Calculated properties

ScPdSn (No. 189) / r2SCAN / Sc 3d orbital occupancy per atom: 1.8 / DOS-weighted average of E − E_F over occupied Sc 3d states: -1.81 eV / Pd 4d orbital occupancy per atom: 9.3 / DOS-weighted average of E − E_F over occupied Pd 4d states: -3.31 eV / Sn 5s orbital occupancy per atom: 1.4 / DOS-weighted average of E − E_F over occupied Sn 5s states: -7.95 eV
Hf2Pd5Pt5 (No. 12) / r2SCAN / Hf 5d orbital occupancy per atom: 2.8 / DOS-weighted average of E − E_F over occupied Hf 5d states: -3.48 eV / Pd 4d orbital occupancy per atom: 9.3 / DOS-weighted average of E − E_F over occupied Pd 4d states: -2.87 eV / Pt 5d orbital occupancy per atom: 9.0 / DOS-weighted average of E − E_F over occupied Pt 5d states: -3.23 eV